Computed values

We ran r2SCAN+SOC on CaPd₂Ga₃ in P6/mmm and found that its unit cell volume (Z = 1) is 106.0 Å³. We ran vdW-DF3-opt1 on Mg₂CdO₃ in P3̄m1 and found that its unit cell volume is 63.40 Å³ and its number of formula units Z is 1. When Co(HF₂)₃ in C2/m is calculated with r2SCAN+U, the unit cell volume (20 atoms) is 187.2 Å³. We ran PW91 on CuAu-I ordered InGaAs₂ in P4̄m2 and found that its unit cell volume is 106.2 Å³ and its number of formula units Z is 1. When W2NbC2Si in Cm is calculated with rev-vdW-DF2 (remark: doubtful: the cell isn't fully relaxed), the unit cell volume is 150.1 Å³ and the number of atoms in the cell is 12. We ran DFT (r2SCAN) on Au5Zn2 in C2/c and found that its unit cell volume is 465.1 Å³, its number of atoms in the cell is 28 and its volume per atom is 16.61 Å³. We ran DFT (r2SCAN) on HfCu₄Zn₈ in I4/mmm and found that its unit cell volume (26 atoms) is 354.1 Å³. When Cr4B6O15 in R3 is calculated with r2SCAN+U, the unit cell volume (hexagonal axes, 75 atoms) is 796.5 Å³ and the volume per atom is 10.62 Å³. When Ti3Mo2Co in P4/mmm is calculated with mBEEF, the unit cell volume is 88.49 Å³, the number of formula units Z is 1 and the volume per atom is 14.75 Å³. When CaAl2SiSn in P3m1 is calculated with r2SCAN+SOC, the unit cell volume is 117.7 Å³, the number of formula units Z is 1 and the volume per atom is 23.54 Å³. We ran DFT (r2SCAN) on YFeAl₄ in Pmma and found that its unit cell volume is 203.4 Å³ and its number of formula units Z is 2. We ran DFT (LDA) on NaCl-type SrS and found that its unit cell volume (Z = 4) is 206.4 Å³.